Computed values

## intermetallic Hf₂Ni₂Ga (No. 127)
SevenNet-0 (machine-learned potential) results
unit cell volume: 158.7 Å³
number of formula units Z: 2

## Ba3Rh(CN)3 (P63/m)
r2SCAN meta-GGA results
unit cell volume (Z = 2): 432.8 Å³

## Ce2YCd9 (Immm)
DFT (PBEsol) results
unit cell volume (24 atoms): 540.9 Å³
volume per atom: 22.54 Å³

## Ba2CaTaSe6 (C2/m)
MACE-MPA-0 (machine-learned potential) results
remark: doubtful: it relaxed to a cell whose proportions differ from the given one's by over 8%
unit cell volume (20 atoms): 609.9 Å³

## copper gold indium antimonide (Cu₃AuInSb) (No. 160)
DFT (PBEsol) results
unit cell volume (hexagonal axes): 294.7 Å³
number of formula units Z: 3

## barium strontium titanium nitride (BaSr₂Ti₂N₅) (No. 139)
r2SCAN meta-GGA results
unit cell volume: 323.4 Å³
number of formula units Z: 2

## ordered InP₀.₂₅As₀.₇₅ (No. 25)
DFT-LDA results
unit cell volume: 215.5 Å³
number of atoms in the cell: 8

## intermetallic LuAl (No. 221)
r2SCAN meta-GGA results
unit cell volume: 42.60 Å³
number of formula units Z: 1
volume per atom: 21.30 Å³

## magnesium tin antimonide (MgSnSb₂) (No. 160)
r2SCAN meta-GGA results
unit cell volume (hexagonal axes): 417.6 Å³
number of formula units Z: 3
volume per atom: 34.80 Å³

## neodymium manganese silicide (NdMn₂Si₂) (No. 139)
r2SCAN meta-GGA results
unit cell volume (Z = 2): 177.8 Å³

## intermetallic Au₂NiIn (No. 119)
r2SCAN meta-GGA results
unit cell volume (8 atoms): 131.4 Å³
volume per atom: 16.42 Å³

## intermetallic PbGa (No. 119)
optB86b-vdW results
unit cell volume: 103.2 Å³
number of atoms in the cell: 4